When AuPd$_5$Sn$_6$ [P$\bar{3}$m1] is calculated with PET-OMat-S (machine-learned potential), the cell volume is 254.1 Å³ and the number of formula units Z is 1.
We ran SevenNet-l3i5 (machine-learned potential) on TiTaWSi6 [P2] and found that its cell volume (Z = 1) is 127.2 Å³ and its volume per atom is 14.13 Å³.
When Nb$_4$MnRu$_3$ [P4/mmm] is calculated with r2SCAN meta-GGA, the cell volume is 123.2 Å³ and the number of formula units Z is 1.
We ran r2SCAN+rVV10 on BaRhAgSb$_2$ [P4/nmm] and found that its cell volume is 245.7 Å³ and its number of atoms in the cell is 10.
We ran r2SCAN meta-GGA on PdSi$_3$As$_4$ [I$\bar{4}$2m] and found that its cell volume is 340.8 Å³, its number of atoms in the cell is 16 and its volume per atom is 21.30 Å³.
When MgBi$_2$O$_4$ [C2/m] is calculated with HSE06 hybrid DFT, the cell volume (Z = 2) is 205.1 Å³ and the volume per atom is 14.65 Å³.
When ZrTiGe [P4/nmm] is calculated with HISS, the cell volume (Z = 2) is 107.5 Å³ and the volume per atom is 17.91 Å³.
When elemental silver is calculated with r2SCAN meta-GGA, the cell volume is 69.17 Å³ and the number of atoms in the cell is 4.
When Hf$_5$ZrP$_2$As$_2$ [Amm2] is calculated with DFT (PBEsol), the cell volume is 381.5 Å³ and the number of atoms in the cell is 20.
When SnPtS$_4$ [P2/m] is calculated with PBE+D3(BJ), the cell volume (6 atoms) is 120.2 Å³.
When elpasolite Cs₂NaBiF₆ [Fm-3m] is calculated with DFT-LDA, the cell volume (Z = 4) is 710.3 Å³ and the volume per atom is 17.76 Å³.
When PbSc2Br4Cl4 [P2] is calculated with rev-vdW-DF2, the cell volume (Z = 1) is 329.6 Å³.
We ran r2SCAN meta-GGA on Mg$_2$CdHgTe$_4$ [P3m1] and found that its cell volume is 276.9 Å³ and its number of formula units Z is 1.
When Ti$_5$TaC$_4$ [P3m1] is calculated with DFT (PBE), the cell volume is 125.5 Å³ and the number of atoms in the cell is 10.
We ran r2SCAN meta-GGA on LaVMn2 [P4/nmm] and found that its cell volume is 475.9 Å³ and its number of formula units Z is 6.
We ran r2SCAN meta-GGA on Rb$_2$AgF$_6$ [I4/mmm] and found that its cell volume (18 atoms) is 316.8 Å³.
We ran r2SCAN+D3(BJ) on BaSrSi4 [F-43m] and found that its cell volume is 578.4 Å³ and its number of formula units Z is 4.
We ran HSE06+D3 on C$_{18}$H$_{22}$Al$_2$O$_4$Se$_2$ [P$\bar{1}$] and found that its cell volume is 533.6 Å³, its number of atoms in the cell is 48 and its volume per atom is 11.12 Å³.
We ran SevenNet-0 (machine-learned potential) on TaNbRu$_4$Ir$_2$ [I4/mmm] and found that its cell volume (16 atoms) is 239.7 Å³ and its volume per atom is 14.98 Å³.
We ran r2SCAN meta-GGA on monoclinic wolframite-type CuWO4 [P2/c] and found that its cell volume is 130.3 Å³ and its number of atoms in the cell is 12.
When La4ScZn [P4/mmm] is calculated with r2SCAN meta-GGA, the cell volume (Z = 1) is 192.3 Å³ and the volume per atom is 32.05 Å³.
When TlPbO(NO$_2$) [C2/m] is calculated with DFT (PBEsol), the cell volume is 430.3 Å³, the number of atoms in the cell is 24 and the volume per atom is 17.93 Å³.
When MoRh [P4/mmm] is calculated with PET-OMAD-S (machine-learned potential), the cell volume is 28.47 Å³ and the number of formula units Z is 1.
When GeSnTe$_2$ [P4/mmm] is calculated with revTPSS, the cell volume (4 atoms) is 114.4 Å³.